Simulation summary

Crystal; Space group; Theory; Remark; Result
CsSbAs; #69; r2SCAN+rVV10; -; magnetic moment 0.00 μB/formula unit
zinc-blende MgSe; F-43m; r²SCAN; -; total magnetic moment per formula unit 0.00 μB
α-Fe₂O₃; #167; r2SCAN0; in its own antiferromagnetic order; M_tot per f.u. 0.00 Bohr magnetons
RuAu₃P₃; #14; r2SCAN+rVV10; -; magnetic moment per formula unit 0.00 μB